DFT results

Crystal & Symmetry & System & observed & Method & Remark & Result \\
\hline
Fe$_{3}$V(PO$_{4}$)$_{4}$ & Pm & - & - & r2SCAN+U & - & volume 11.5 Å^3/atom \\
LaTiNO$_{2}$ & I2$_{1}$2$_{1}$2$_{1}$ & +2% biaxial strain parallel to (001) & - & GGA-PBEsol & doubtful & directionally averaged hole effective mass (harmonic mean) 0.993 m_0 \\
Mo3Al2C & P4132 & (111) surface, ending in Al over Mo3C & - & r²SCAN & - & E$_{vac}$ − E$_{F}$ 4.02 eV \\
zinc-blende carborundum & - & temperature: 300, grain: 20 & thermal conductivity = 490 W/(m K) (β (3C), single crystal, 300 K) & r²SCAN & - & lattice thermal conductivity κ$_{L}$ in the c direction at 300 K from the phonon BTE with the r2SCAN functional 491.70 W m-1 K-1 \\
Nb$_{2}$NiRuSn$_{2}$ & I$\bar{4}$2d & T = 300 K & - & r²SCAN & - & lattice thermal conductivity κ$_{L}$ in the a direction 13 W m-1 K-1; lattice thermal conductivity along [010] 13 W m-1 K-1; lattice thermal conductivity along the c axis 12 W m-1 K-1 \\
non-crystalline 54SiO$_{2}$-25.5Al$_{2}$O$_{3}$-20.4La$_{2}$O$_{3}$ (mol%) & - & - & - & r2SCAN+rVV10 & a learned potential made the glass; this method failed its lab check; its conductivities tend to be low & k$_{AF}$ (T = 100 K) 0.372 W m-1 K-1; k$_{AF}$ (T = 150 K) 0.519 W m-1 K-1; k$_{AF}$ (T = 200 K) 0.625 W m-1 K-1; k$_{AF}$ (T = 250 K) 0.700 W m-1 K-1; k$_{AF}$ (T = 400 K) 0.828 W m-1 K-1; k$_{AF}$ (T = 500 K) 0.871 W m-1 K-1 \\
ZrZn$_{4}$ & Fm$\bar{3}$m & - & - & r²SCAN & - & real dielectric function ε$_{1}$(633 nm) 2.6; imaginary relative permittivity (2nk) at 633 nm 23 \\
R-3m KPrO2(10-14) on Pbcn BiVO4(010) & - & - & - & r2SCAN+rVV10 with HSE06 band edges & 4f levels left out & valence band offset (film relative to the substrate) 0.99 eV; conduction band offset (film relative to the substrate) 2.46 eV \\
SrAg$_{2}$P$_{4}$O$_{12}$ & P4/nbm & T = 300 K & - & r²SCAN & - & lattice component of thermal conductivity (κ$_{l}$) 1.6 W m-1 K-1; monoisotopic lattice thermal conductivity 1.6 W m-1 K-1; lattice thermal conductivity at a grain size of 100 nm 1.4 W m-1 K-1; thermal diffusivity of the lattice 0.74 mm²/s; isochoric heat capacity per unit volume 2.10 MJ/(m³ K); heat-capacity-weighted relative anharmonic linewidth (% of phonon frequency) 3.2 \\
cubic perovskite CsHgF$_{3}$ & - & -2.4% biaxial strain parallel to (111) & - & DFT-LDA & doubtful & directionally averaged hole effective mass (harmonic mean) 0.736 m_0 \\
NaLiNbBr$_{6}$ & P$\bar{3}$1c & - & - & r2SCAN+rVV10 shifted to the HSE06 gap & - & ordinary refractive index at 589 nm 1.97; refractive index n$_{c}$ at 589 nm 2.02 \\
Sr$_{2}$ScO$_{3}$F & P4/nmm & negative charge carriers (e⁻) & - & r2SCAN+SOC & - & maximum PF/τ at 300 K 2.9 ×10¹⁰ W/(m K² s); maximum PF/τ at 600 K 7.3 ×10¹⁰ W/(m K² s); maximum PF/τ at 900 K 17 ×10¹⁰ W/(m K² s) \\
Ba$_{5}$TeSe$_{4}$(001) surface & Immm & terminated by a half-occupied layer of BaTe, with Se beneath, from the bulk band edges & - & r2SCAN+rVV10 & - & surface electron affinity χ 2.88 eV \\
Hf$_{3}$In$_{2}$ & R$\bar{3}$m & - & - & AM05 & - & volume 21.1 Å^3/atom \\
TlErS$_{2}$(0001)/Ba$_{2}$PCl(0001) interface & - & - & - & r2SCAN+rVV10 with HSE06 band edges & 4f levels left out & valence band offset (film relative to the substrate) -0.02 eV; conduction band offset (film relative to the substrate) -0.02 eV \\
Hf$_{3}$Ti$_{3}$In$_{2}$ & Immm & - & - & r²SCAN & - & total magnetic moment per atom 0.00 Bohr magnetons per atom \\
zinc-blende cadmium(II) telluride & - & positive charge carriers (holes) & - & HSE06+SOC & - & thermopower at 600 K for a doping level of 1e+18 cm⁻³ 558 uV/K; thermopower at 600 K for a doping level of 1e+19 cm⁻³ 361 uV/K; thermopower at 600 K for a doping level of 1e+20 cm⁻³ 177 uV/K; thermopower at 600 K for a doping level of 1e+21 cm⁻³ 60 uV/K \\
Ag$_{3}$Ta$_{4}$S$_{8}$ & P6$_{3}$mc & - & - & r²SCAN & - & heat of formation -0.93 eV/atom \\
Sr2YBiO6 & C2/m & - & - & r²SCAN & - & Y 4d orbital occupancy per atom 1.3; centre of gravity of the occupied Y 4d states with respect to the top of the valence band -2.00 eV; Bi 6s orbital occupancy per atom 1.0; centre of gravity of the occupied Bi 6s states with respect to the top of the valence band -8.05 eV; Bi 6p orbital occupancy per atom 1.1; centre of gravity of the occupied Bi 6p states with respect to the top of the valence band -3.48 eV \\
cinnabar mercury(II) telluride & - & - & HgTe (F-43m): band gap = 0.0 eV (300 K) & HSE & - & calculated direct gap E$_{g}$^dir 1.19 eV; calculated SOC-corrected band gap 0.91 eV; calculated direct gap E$_{g}$,dir with spin-orbit coupling included 0.95 eV \\
TiNiRuGa & F$\bar{4}$3m & - & - & r²SCAN & - & heat of formation -0.59 eV/atom \\
r-BN & R3m & at 1.5 GPa & - & DFT-LDA & - & CBM effective mass 0.48 m_0 \\
La$_{2}$Te$_{2}$S & Cmc2$_{1}$ & - & - & r2SCAN+SOC & - & thermoelectric power of the undoped crystal parallel to the a axis at 900 K -502 uV/K; intrinsic S$_{bb}$(900 K) -561 uV/K; undoped c-axis Seebeck coefficient at 900 K -251 uV/K \\
Sr$_{2}$Ir$_{3}$Sb$_{4}$ & Fmmm & - & - & r²SCAN & - & D(E$_{F}$) 0.55 per eV per atom \\